DFT results

## InAl₂Sb₃ (P4̄m2), carriers: holes
a model fitted to full electron-phonon transport (PBEsol, on bands fitted to HSE06's, with spin-orbit coupling) results
optimal orientation-averaged p-type S²σ from a model fitted to full e-ph matrix elements: 17 μW/(cm K²)